Computed values

Formula  Symmetry  System  Functional  Remark  Heat of formation [eV per atom]
Sc5TaRh6  Cmmm  -  r²SCAN  -  -0.95
SrMgIn2O5  C2/m  -  r²SCAN  -  -2.35
La3BeInS7  P63  -  r²SCAN  -  -1.87
MgPd6Bi  P4/mmm  -  r²SCAN  -  -0.38
IrAlS  Pmn21  -  GGA-PBEsol  -  -0.56
NiCuP2  P-3m1  -  GAM  -  0.09
AmGe2VO7  C2  -  r2SCAN+U  -  -2.37
Ta2NbBe9  R-3m  -  r²SCAN  -  -0.27
Ra2CeAmO6  Fm-3m  -  r²SCAN  -  -3.18
Ca3MgNi8  R3m  -  r²SCAN  -  -0.13
C14 LaOs2  -  -  r²SCAN  -  -0.07
Lu2PuO6  Immm  -  r²SCAN  -  -3.34
Hf0.857Cr0.143Se2  P-3m1  random alloy  r2SCAN+rVV10  -  -1.40
Ti4NiBi2  I4/mcm  -  r²SCAN  -  -0.34
FeIn(BO3)2  R-3  -  r2SCAN+U  -  -2.28
Rb2Al2Se3S  Pm  -  r²SCAN  -  -1.37
TaCo4B2  Cmmm  -  r²SCAN  -  -0.27
ZrSnPtSeS5  Cm  -  r2SCAN+rVV10  -  -0.92
Zn3Se2S  P3m1  -  r2SCAN+rVV10  -  -0.87
KCuS  Cmcm  -  PET-MAD-S 1.6 (machine-learned potential)  -  -0.88
Ag2SnTe3  Fddd  -  r2SCAN+rVV10  -  -0.13
VTaCSe2  P3m1  -  vdW-DF-C09  -  -0.80
ZrVI6  P-31m  -  rVV10  not the ground state  -1.13
Ti6Ge2Pt  P-62m  -  r2SCAN-L  -  -0.59